According to hybrid DFT (HSE06), AgBiSn2Se4 [P2/m] has a calculated band gap Eg of 0.00 eV.

At the hybrid DFT (HSE06) level, CdBeTe₂ [Cm] shows a calculated band gap Eg of 2.48 eV.

According to MN12-SX, BeOsGe [I4mm] (on the lattice of BeOsSi) has a calculated band gap Eg of 0.84 eV.

According to DFT (r2SCAN), CdPH [Ama2] has a calculated band gap Eg of 0.36 eV.

At the HISS level, the (11-20) surface of SrSn₂Te₃ [P-3m1] (11.3 Å film) shows a calculated band gap Eg of 0.90 eV.

According to hybrid DFT (HSE06), Zr₃Au₄Ge₄ [Pm] has a calculated band gap Eg of 0.00 eV.

According to DFT (r2SCAN), BiCuSnS₄ [Imma] has a calculated band gap Eg of 0.00 eV.

According to hybrid DFT (HSE06), K₂Ti₂O₅ [C2/m] has a calculated band gap Eg of 5.05 eV.